## hexagonal Fe2InN (P63/mmc)
DFT-PBEsol results
conventional cell volume (8 atoms): 92.90 Å³

## monoclinic Hf2Ag2ZnF14 (C2/m)
DFT-PBEsol results
unit cell volume: 544.4 Å³
number of formula units Z: 2

## W4Ru3Ir (Fmm2)
PET-OMat-S (machine-learned potential) results
volume of the unit cell (Z = 4): 481.8 Å³

## TlNaS (P4/nmm)
DFT (r2SCAN) results
volume of the conventional unit cell (Z = 2): 151.7 Å³
volume per atom: 25.29 Å³

## triclinic C6H4F4Br2As2 (P-1)
DFT (LDA) results
unit cell volume: 257.8 Å³
number of atoms in the cell: 18

## tetragonal Ti2Ni2In (P42/mnm)
DFT (r2SCAN) results
unit cell volume: 294.4 Å³
number of atoms in the cell: 20

## hexagonal Ti6AlSi (P-6m2)
PET-OMat-S (machine-learned potential) results
unit cell volume (Z = 1): 129.1 Å³

## monoclinic Cd3Be3Se2Te4 (Cm)
MACE-MPA-0 (machine-learned potential) results
cell volume (24 atoms): 650.8 Å³

## trigonal Ba2SrBi2 (P-3m1)
DFT (r2SCAN) results
conventional cell volume: 225.2 Å³
number of formula units Z: 1

## orthorhombic VZnPt7 (Imm2)
DFT (r2SCAN) results
unit cell volume (18 atoms): 266.7 Å³

## rhombohedral strontium titanate (SrTiO3) (R3c)
DFT (r2SCAN) results
cell volume V (hexagonal axes): 358.6 Å³
number of formula units Z: 6

## Sm2(OH)3F3 (Pm)
vdW-DF-cx results
conventional cell volume: 118.9 Å³
number of formula units Z: 1

## monoclinic CaMgYWO6 (Cm)
r²SCAN+D3(BJ) results
unit cell volume (20 atoms): 247.5 Å³

## cubic titanium disulfide (Fd-3m)
GFN1-xTB (tight binding) results
cell volume V: 900.7 Å³
number of atoms in the cell: 48

## orthorhombic Ti3Pd3Ge2Si (Imm2)
SevenNet-l3i5 (machine-learned potential) results
unit cell volume (18 atoms): 314.8 Å³

## Y3FeC3 (Cmcm)
DFT (r2SCAN) results
unit cell volume (28 atoms): 444.1 Å³